Simulation summary

HSE06 predicts that TaCr2Mn (F-43m) has a unit-cell volume (16 atoms) of 202.2 Å³.
PBEsol gives Gd2Co7-type Ni₇Y₂ a unit-cell volume (hexagonal axes, 54 atoms) of 732.2 Å³.
r2SCAN gives orthorhombic CoFeMn (Cmcm) a unit-cell volume of 146.8 Å³, a number of formula units Z of 4 and a volume per atom of 12.23 Å³.
r2SCAN gives orthorhombic Mn₃Ba₄O₁₀ (Cmce) a unit-cell volume (Z = 4) of 950.0 Å³.
r2SCAN gives monoclinic TlLa₂O₄F (C2/m) a unit-cell volume of 236.9 Å³, a number of atoms in the cell of 16 and a volume per atom of 14.81 Å³.
r2SCAN predicts that cubic ZnPtLiSb (F-43m) has a unit-cell volume (Z = 4) of 267.2 Å³.
RPBE predicts that trigonal PbSi₂ (P3m1) has a unit-cell volume (Z = 2) of 168.6 Å³.
r2SCAN predicts that tetragonal Sn₅Sb₂Te₈ (I4/mmm) has a unit-cell volume (30 atoms) of 980.1 Å³.
PBE0 gives orthorhombic Pt₂CdZnMg₂O₈ (Imm2) a unit-cell volume of 323.5 Å³ and a number of formula units Z of 2.
PET-OMat-S (machine-learned potential) gives Ti3Mo2Al (P4/mmm) a unit-cell volume (Z = 1) of 96.76 Å³.
PET-MAD-S 1.6 (machine-learned potential) predicts that orthorhombic IrBaP (Cmce) has a unit-cell volume of 592.6 Å³ and a number of atoms in the cell of 24.
r2SCAN predicts that CuGa5S8 (P-42m) has a unit-cell volume of 288.5 Å³, a number of formula units Z of 1 and a volume per atom of 20.61 Å³.
r2SCAN gives monoclinic Hf₃SrS₆ (C2/m) a unit-cell volume of 482.6 Å³ and a number of formula units Z of 2.
r²SCAN+U predicts that monoclinic FeCrP₂O₈ (C2/m) has a unit-cell volume (Z = 2) of 253.9 Å³ and a volume per atom of 10.58 Å³.
r2SCAN predicts that tetragonal Al₆ZnSiN₈ (P-42m) has a unit-cell volume (16 atoms) of 166.6 Å³ and a volume per atom of 10.41 Å³.
r²SCAN+SOC gives trigonal Mo₅NbN₃ (P3m1) a unit-cell volume (9 atoms) of 109.9 Å³ and a volume per atom of 12.21 Å³.
GFN1-xTB (tight binding) gives trigonal Nb₄SSe₇ (P3m1) a unit-cell volume of 207.1 Å³ and a number of formula units Z of 1.
r²SCAN+rVV10 gives PbSnS2 (Amm2) a unit-cell volume (8 atoms) of 198.0 Å³.
PBEsol predicts that trigonal Sn₄SiGe₃ (P3m1) has a unit-cell volume of 224.4 Å³ and a number of formula units Z of 1.
PBEsol+D3 predicts that MgZnO2 (P-3m1) has a unit-cell volume of 112.8 Å³ and a number of formula units Z of 3.
r2SCAN gives ZnAl2O4 spinel (Fd-3m) a unit-cell volume (56 atoms) of 528.6 Å³.
r2SCAN gives hexagonal CdS (cadmium(II) sulfide) (P6₃mc) a unit-cell volume (8 atoms) of 203.7 Å³.
PBE predicts that cubic PbAg₃ (Fm-3m) has a unit-cell volume of 332.0 Å³, a number of formula units Z of 4 and a volume per atom of 20.75 Å³.
revPBE+D3 predicts that beta-gallium(II) sulfide has a unit-cell volume of 167.7 Å³ and a number of atoms in the cell of 8.